Computed values

With PET-MAD, harmonic, on a structure that the potential relaxed and DFT didn't, we obtain for K3Pb5ThF17 (Pm) (element: F) a MLIP-predicted lowest ω_opt(Γ) (< 0 if imaginary) of 29 cm-1, a MLIP highest zone-center phonon frequency without the non-analytical correction of 475 cm-1, a lowest phonon frequency at cell-doubling wavevectors from a machine-learning potential (negative if imaginary) of 13 cm-1, a MLIP maximum phonon frequency of 477 cm-1, a first phononic band gap edge ratio from a machine-learned interatomic potential (upper/lower, 1 when there is no gap) of 1.18 and a vibrational entropy at 298 K from a machine-learning potential of 915 J/(mol K).